orthorhombic Be2 Mg1 Se3 in Cmc21, #36, temperature: 300 by DFT (r2SCAN) → c-axis lattice thermal conductivity at 300 K from the Boltzmann transport equation with r2SCAN 21.14 W/m·K